* VZnNd2O6 (space group P4/mmm): DFT (PBEsol) (remark: another spin order may be lower) net moment 6.89 μB/formula unit
* Sc4Ge3 (space group I-43d): r2SCAN meta-GGA net moment 0.00 μB/formula unit
* Ba2Ac3As2S3 (space group I4/mmm): r2SCAN meta-GGA net moment 0.00 μB/formula unit
* BaCoMn2O6 (space group C2/m): PBE+U (remark: another spin order may be lower) net moment 9.0 μB/formula unit